First-principles data

r2SCAN+rVV10 run on orthorhombic Nb₂SiS₁₀ (P2₁2₁2, no. 18) finished: single-layer thickness (outermost atoms, center to center) = 8.35 angstrom, bulk interlayer spacing = 7.05 angstrom, shortest interlayer contact distance d_min = 3.21 angstrom